DFT results

ScAg3As2O8 (C2/m, #12), at a pressure of 4 GPa
functional: HSE06
maximum first-shell Sc–neighbour separation r_max: 2.094 Å
(V − V0)/V0: -3.954 %

Sc3AsSeS (Imm2, #44), ε_biax = -1% in the (001) plane
functional: r2SCAN
maximum first-shell Sc–neighbour separation r_max: 2.791 Å
out-of-plane strain ε⊥ for the (001) orientation: 0.693 %